First-principles data

Pt2Ga2O7 [C2/m] (temperature: 300) was studied in HSE06, where its lattice thermal conductivity along the c axis at 300 K (BTE, HSE06) equals 8.29 W/m·K.
Sr4Ti3O10 [I4/mmm] (temperature: 300) was studied in HSE06, where its lattice thermal conductivity along the c axis at 300 K (BTE, HSE06) equals 2.00 W/m·K.